DFT results

$\mathrm{S_{i}}$ in Sb$_{8}$Se$_{3}$S$_{9}$ (P-1) was studied in r2SCAN+rVV10 with HSE06 band edges (remark: further charges may be stable), where its emission FWHM at 300 K for electron capture in charge state +4 equals 0.31 eV.
Within r2SCAN with HSE06 band edges, $\mathrm{Zr_{Y}}$ in Y(SeO$_{3}$)F (P2$_{1}$/m) is found to have an emission FWHM at 300 K for hole capture in charge state 0 of 0.90 eV.
Within r2SCAN with HSE06 band edges, $\mathrm{Mg_{Al}}$ in CaAl$_{4}$S$_{7}$ (Pmn2$_{1}$) (site 4b at 0.25 0.84 0.73) is found to have an emission FWHM at 300 K for electron capture in charge state 0 of 0.54 eV.
The point defect Ba_K in antifluorite K2PtCl6 was studied in r2SCAN+rVV10 with HSE06 band edges (remark: further charges may be stable), where its emission FWHM at 300 K for hole capture in charge state 0 equals 0.54 eV.
$\mathrm{Zr_{Y}}$ in YScO$_{2}$Se (P2$_{1}$/m) was studied in r2SCAN with HSE06 band edges (remark: further charges may be stable), where its emission FWHM at 300 K for hole capture in charge state 0 equals 0.46 eV.
$\mathrm{V_{Ba}}$ in Ba$_{2}$LaTaO$_{6}$ (C2/m) was studied in r2SCAN with HSE06 band edges (remark: further charges may be stable), where its emission FWHM at 300 K for electron capture in charge state -1 equals 0.74 eV.
Within r2SCAN with HSE06 band edges, Se on As's site in FeAs2 (Pnnm) is found to have an emission FWHM at 300 K for electron capture in charge state +1 of 0.21 eV.
Within r2SCAN with HSE06 band edges, $\mathrm{Zr_{Y}}$ in YCuS$_{2}$ (Pnma) is found to have an emission FWHM at 300 K for hole capture in charge state 0 of 0.29 eV.
Within r2SCAN+rVV10 with HSE06 band edges, Fe on Mg's site in BaMg2Bi2 (P-3m1) is found to have an emission FWHM at 300 K for hole capture in charge state -1 of 0.21 eV.
$\mathrm{Ni_{Cu}}$ in Cu$_{2}$AlBS$_{4}$ (I-4) (site 2c at 0 0.5 0.25) was studied in r2SCAN with HSE06 band edges, where its emission FWHM at 300 K for hole capture in charge state -1 equals 0.24 eV.
$\mathrm{Sn_{Sr}}$ in SrSnO$_{3}$ (Cmcm) was studied in r2SCAN with HSE06 band edges, where its emission FWHM at 300 K for hole capture in charge state 0 equals 0.54 eV.
Al on N's site in ScAl7N8 (Cm) (site 4b at 0.03 0.26 0.18) was studied in r2SCAN with HSE06 band edges (remark: further charges may be stable), where its emission FWHM at 300 K for hole capture in charge state +2 equals 0.58 eV.
Within r2SCAN with HSE06 band edges, N on O's site in petedunnite (CaZnSi2O6) (C2/c) (site 8f at 0.15 0.02 0.01) is found to have an emission FWHM at 300 K for electron capture in charge state 0 of 0.83 eV.
$\mathrm{V_{F}}$ in Ba$_{2}$InO$_{3}$F (P4/nmm) was studied in r2SCAN with HSE06 band edges (remark: further charges may be stable), where its emission FWHM at 300 K for hole capture in charge state 0 equals 0.56 eV.
$\mathrm{V_{Li}}$ in Li$_{2}$GeO$_{3}$ (Cmc2$_{1}$) was studied in r2SCAN with HSE06 band edges (remark: further charges may be stable), where its emission FWHM at 300 K for electron capture in charge state 0 equals 0.71 eV.
$\mathrm{Li_{Mg}}$ in MgSiO$_{3}$ (Pbca) (site 8c at 0.14 0.12 0.51) was studied in r2SCAN with HSE06 band edges (remark: further charges may be stable), where its emission FWHM at 300 K for electron capture in charge state 0 equals 0.88 eV.